First-principles data

r2SCAN run on CrRuB8 (Fdd2) finished: maximum atomic magnetic moment μ_max = 0.74 μB, μ_0M_s = 0.00 T, absolute spin polarisation at the Fermi level = 0.00 %
r²SCAN+U run on BaCr2RuO6 (P-1) (remark: the magnetic order is undecided) finished: maximum atomic magnetic moment μ_max = 2.41 μB, μ_0M_s = 0.40 T, absolute spin polarisation at the Fermi level = 100 %, FM stabilisation energy against the most favourable competing order = -82 meV per magnetic atom